Pt5AlP [P4/mmm] / PBEsol + SOC / resistivity rise at 300 K: 0.35 % per K / resistivity at 77 K: 4.4 μΩ cm / resistivity of 8nm wire along best of three axes at 300 K: 51 μΩ cm / current weighted mean free path at 300 K: 21 nm / Drude lifetime at 300 K: 28 fs / electronic thermal conductivity by Wiedemann Franz at 300 K: 33 W/(m K)
Hf₅Sc₃N₈ [R3̄m] / r2SCAN / colour CIELAB (L*): 96 / colour CIELAB (a*): -15 / colour CIELAB (b*): 45 / colour CIELAB (C*): 47
CsCl-type InTe, (210)-oriented surface, outermost layer half a layer of In, subsurface Te / r²SCAN+rVV10 / outer atoms move out from slab middle (In): -1.33 Å
Be₂HgCdTe₄ [P3m1] / PBEsol / lowest optical phonon at the zone centre (negative if imaginary): 18.82 cm⁻¹
TaNbB4 [Pmma], 2 + 2 superlattice / r2SCAN / volume: 9.2 Å³ per atom
C8H8Cl2CuNO2 [P-1] / r²SCAN+rVV10 / mean Bader basin volume (N): 12.9 Å³ / mean Bader basin volume (H): 4.7 Å³ / mean Bader basin volume (Cu): 12.3 Å³ / mean Bader basin volume (C): 9.3 Å³ / mean Bader basin volume (O): 16.9 Å³ / mean Bader basin volume (Cl): 31.1 Å³
Cu₃TeSe₄ [Cmmm] / r²SCAN+rVV10 / ratio of the second-greatest to the greatest of the three principal plasma energies: 0.93 / share of sunlight that a flat surface absorbs: 30 % / transmittance of daylight through a film 10 nm thick: 23 % / plasmonic quality −ε1/ε2 at 633 nm: 0.68 / reflectance at 633 nm: 70 % / contrast of the reflectance between polarisations at 633 nm: 13 points
antipolar orthorhombic ZrO₂ / r2SCAN / electron Frohlich coupling: 2.71 / electron polaron binding: 230 meV / electron polaron mass: 3.0 m_e